DFT (r2SCAN) run on TaFeB4 (space group Cmmm) finished: unit-cell volume = 197.3 Å³, number of atoms in the cell = 24
hybrid DFT (HSE06) run on ordered Hf0.5Zr0.5MoSi (space group I4mm) finished: unit-cell volume (12 atoms) = 202.1 Å³
PET-OMat-S (machine-learned potential) run on SrCa3Se4 (space group Imma) finished: unit-cell volume = 889.0 Å³, number of formula units Z = 4, volume per atom = 27.78 Å³
PBE+U run on MgEu4Tl (space group Fmmm) finished: unit-cell volume (Z = 8) = 1828 Å³